Q: What does r²SCAN give for orthorhombic In$_{2}$TeO$_{6}$ (indium tellurate) (Pnnm)?
A: The shear modulus G is 50.9 GPa, the E is 134 GPa, the Poisson's ratio ν is 0.32, the density is 6.27 g/cm³, the bulk modulus of elasticity is 108 GPa and the universal anisotropy is 1.1.

Task: estimate the r²SCAN result for Sr3Rh2O6 (R-3c) (at 300 K).
Answer: frequency below which phonons contribute 50% of κ$_{L}$ 67 1/cm and frequency below which phonons contribute 90% of κ$_{L}$ 199 1/cm